Computed values

Formula, Space group, Case, Theory, Result
Ti2La2O7, C2/m, -, r²SCAN, elastic modulus c11 187 GPa; elastic modulus c12 85.4 GPa; elastic modulus c13 92.4 GPa; elastic modulus c22 108 GPa; elastic modulus c23 77.6 GPa; elastic modulus c33 129 GPa
U3PaCs4O12, Im-3m, -, r²SCAN+U, U spin moment magnitude (with SOC) 0.88 μB
AgPd5Ni3, I4mm, -, "PBEsol+DMFT at 600 K with a fixed double counting, paramagnetic", "gap in the paramagnetic DMFT spectral function 0.0 eV; max. local √⟨m_z²⟩ (DMFT) 1.07 μB; largest long-time local moment (z component, paramagnetic DMFT) 0.70 μB"
PtAgF6, P-1, evaluated at temperature T = 300 K, r²SCAN, cubic anharmonicity of the forces at classical thermal amplitudes as a percentage of the harmonic term 17; four-phonon scattering as a percentage of all scattering of heat-carrying phonons 16; 100 × κC/(κP + κC) 20